Calculated properties

With r²SCAN, we obtain for Ho₄N₂S₃ (C2/m) a mean electron effective mass of 1.00 m_e. With HSE06+SOC, we obtain for free carriers (electrons) in niobium oxytribromide (NbOBr₃) (P4̄2₁m) (remark: The electrons are so heavy that they may hop rather than move in bands, which the calculation assumes) a Seebeck coefficient at 300 K (doping 1e+18 per cm³) of -665 μV/K, a Seebeck coefficient at 300 K (doping 1e+19 per cm³) of -467 μV/K, a Seebeck coefficient at 300 K (doping 1e+20 per cm³) of -270 μV/K and a Seebeck coefficient at 300 K (doping 1e+21 per cm³) of -95 μV/K. Calculations on an Al-on-P antisite in zinc blende aluminum phosphide (in the growth regime where the defect forms most readily) with r2SCAN with HSE06 band edges (remark: further charges may be stable) yield a formation energy with Fermi level at valence band top (charge -2) of 7.36 eV. With HSE, we obtain for Mg3MoO6 (R3) a net magnetic moment of 0.00 μB/atom. With r2SCAN+rVV10, we obtain for ZnVP₂S₆ (C2) an exfoliation energy of 17.2 meV/Å². With r²SCAN, we obtain for the (10-11) surface of MoZn2 (P63/mmc) a work function of 4.42 eV. Calculations on the Ta₂ReOs (211) surface (Fm3̄m) with r²SCAN yield a work function of 4.20 eV. Calculations on Mn₂WSe₄ (P1) with r²SCAN yield an elastic constant (C24) of -0.5 GPa, an elastic constant (C25) of 1.2 GPa, an elastic constant (C26) of -2.4 GPa, an elastic constant (C34) of -5.0 GPa, an elastic constant (C35) of 0.3 GPa and an elastic constant (C36) of 1.7 GPa. With HSE, we obtain for Cu₈Se₃O (F4̄3m) a density of 4.967 g/cm³, a mean distance to the nearest neighbour of 2.099 Å, a lattice constant a of 10.06 Å, a mean distance from O to its 4 nearest neighbours of 1.942 Å and a mean distance from Se to its 4 nearest neighbours of 2.257 Å. Calculations on IrAsTe (P2₁3) with r²SCAN (remark: without LO-TO splitting) yield a highest zone-center phonon frequency of 251 cm-1. With r2SCAN+rVV10, we obtain for the (10-1) surface of CrTi2S6 (C2/m) (ending in S over S, Ti and S) a work function of 6.78 eV. With r²SCAN, we obtain for Co₂MoGa (Fm3̄m) an electrons per atom (filled shells, Ga 4p) of 2.6 and a band centre from the Fermi level (filled shells, Ga 4p) of -4.16 eV.